DFT results

tetragonal K₂TeCl₄I₂ in I4/mmm; LDA; lowest optical phonon at the zone centre (negative if imaginary): -64.14 cm⁻¹
rhombohedral Sb₂Te₃, +3.6% shear strain between [11-20] and [0001]; LDA; lowest optical phonon at the zone centre (negative if imaginary): 49.28 cm⁻¹
orthorhombic YHfB₄ in Pmmm; HSE06; lowest optical phonon at the zone centre (negative if imaginary): 182.5 cm⁻¹
monoclinic Sn₂BaO₅ in C2/m; PET-OMat-S (machine-learned potential); lowest optical phonon at the zone centre (negative if imaginary): -48.57 cm⁻¹
tetragonal Au₃Fe in I4/mmm; HSE06; lowest optical phonon at the zone centre (negative if imaginary): 70.42 cm⁻¹
tetragonal CoMo in P4/mmm, +2% biaxial strain in the (001) plane, other dimensions held; BEEF-vdW; lowest optical phonon at the zone centre (negative if imaginary): 159.9 cm⁻¹
trigonal Al₃GaN₃As in P3m1; PET-OMAD-S (machine-learned potential); lowest optical phonon at the zone centre (negative if imaginary): 82.53 cm⁻¹
monoclinic InGaBAlAs₄ in Pm; PET-OMAD-S (machine-learned potential); lowest optical phonon at the zone centre (negative if imaginary): 38.64 cm⁻¹